| Crystal | Space group | Functional | Result |
|---|---|---|---|
| Ta-Rh-Pd compound Ta$_2$Rh$_3$Pd$_3$ | Pmmm | r2SCAN | average Bader volume of Ta 12.7 Å³; average Bader volume of Rh 15.7 Å³; average Bader volume of Pd 15.4 Å³ |
| Au7In2Bi | Cmmm | r2SCAN | average Bader volume of Au 22.4 Å³; average Bader volume of In 20.9 Å³; average Bader volume of Bi 24.3 Å³ |
| InSn4Te5 | R-3m | r²SCAN+rVV10 | average Bader volume of In 24.0 Å³; average Bader volume of Sn 25.5 Å³; average Bader volume of Te 37.1 Å³ |
| AgFr$_2$AsS$_4$ | P$\bar{1}$ | r²SCAN+rVV10 | average Bader volume of Fr 41.5 Å³; average Bader volume of Ag 22.2 Å³; average Bader volume of As 14.3 Å³; average Bader volume of S 31.4 Å³ |
| La$_3$TeO$_6$Cl$_3$ | P6$_3$/m | r2SCAN | average Bader volume of La 18.0 Å³; average Bader volume of Te 9.4 Å³; average Bader volume of Cl 25.6 Å³; average Bader volume of O 12.4 Å³ |
| Ra2AcNbO6 | C2/m | r2SCAN | average Bader volume of Ra 27.2 Å³; average Bader volume of Ac 20.6 Å³; average Bader volume of Nb 8.9 Å³; average Bader volume of O 14.9 Å³ |
| TaZnO$_3$F | P$\bar{1}$ | r2SCAN | average Bader volume of Zn 10.3 Å³; average Bader volume of Ta 9.5 Å³; average Bader volume of O 14.4 Å³; average Bader volume of F 13.4 Å³ |
| 6H-PbI$_2$ | - | r²SCAN+rVV10 | average Bader volume of Pb 26.8 Å³; average Bader volume of I 49.7 Å³ |
| ScZr$_6$N$_8$ (scandium zirconium nitride) | Fm$\bar{3}$m | r2SCAN | average Bader volume of Sc 8.1 Å³; average Bader volume of Zr 11.2 Å³; average Bader volume of N 13.9 Å³ |
| Sc$_2$SbS | R3m | r2SCAN | average Bader volume of Sc 11.9 Å³; average Bader volume of Sb 35.1 Å³; average Bader volume of S 26.7 Å³ |
| CsBaScBr6 | P-31c | r²SCAN+rVV10 | average Bader volume of Cs 40.0 Å³; average Bader volume of Ba 29.3 Å³; average Bader volume of Sc 10.4 Å³; average Bader volume of Br 43.7 Å³ |
| AgAuNb$_2$Se$_4$ (silver gold niobium selenide) | P$\bar{3}$m1 | r2SCAN | average Bader volume of Ag 24.9 Å³; average Bader volume of Au 25.9 Å³; average Bader volume of Nb 14.4 Å³; average Bader volume of Se 23.3 Å³ |